r2SCAN with spin-orbit coupling, self-consistent gives MnFePt2 in P4/mmm a self-consistent r2SCAN magnetocrystalline anisotropy constant K of -7.64 MJ/m³ and a magnetocrystalline anisotropy energy (MAE) per magnetic atom from self-consistent r²SCAN calculations of -1.361 meV.